compound & symmetry & theory & result \\
\hline
β-GaS & P63/mmc & rev-vdW-DF2 & interlayer slip barrier per unit area 1.25 meV/Å^2; sliding energy barrier (higher value if there are two interlayer gaps) 1.25 meV/Å^2 \\
Mn3Pb2O8 & R-3m, rhombohedral & r²SCAN+rVV10 & interlayer slip barrier per unit area 8.07 meV/Å^2; sliding energy barrier (higher value if there are two interlayer gaps) 8.07 meV/Å^2 \\
CuGa2Se4O12 & P21/c, monoclinic & r²SCAN+U+rVV10 & interlayer slip barrier per unit area 6.90 meV/Å^2 \\
1T-MoS2 & P-3m1 & optB86b-vdW & interlayer slip barrier per unit area 2.62 meV/Å^2; sliding energy barrier (higher value if there are two interlayer gaps) 2.62 meV/Å^2 \\
LiSb2Te4 & R-3m, rhombohedral & r²SCAN+rVV10 & interlayer slip barrier per unit area 1.61 meV/Å^2; sliding energy barrier (higher value if there are two interlayer gaps) 1.61 meV/Å^2 \\
Bi23Sr7O40 & C2/m, monoclinic & r²SCAN+rVV10 & interlayer slip barrier per unit area 6.77 meV/Å^2; sliding energy barrier (higher value if there are two interlayer gaps) 6.77 meV/Å^2 \\
Sc3CNCl2 & R3m, rhombohedral & r²SCAN+rVV10 & interlayer slip barrier per unit area 1.00 meV/Å^2 \\
Ra2N & R-3m, rhombohedral & r²SCAN+rVV10 & interlayer slip barrier per unit area 0.15 meV/Å^2; sliding energy barrier (higher value if there are two interlayer gaps) 0.15 meV/Å^2 \\
Mg2Ga2SeS4 & P-3m1 & r²SCAN+rVV10 & interlayer slip barrier per unit area 1.71 meV/Å^2; sliding energy barrier (higher value if there are two interlayer gaps) 1.71 meV/Å^2 \\
ordered GeTe0.5Se0.5 & Pmc21, orthorhombic & r²SCAN+D4 & interlayer slip barrier per unit area 4.00 meV/Å^2; sliding energy barrier (higher value if there are two interlayer gaps) 4.00 meV/Å^2 \\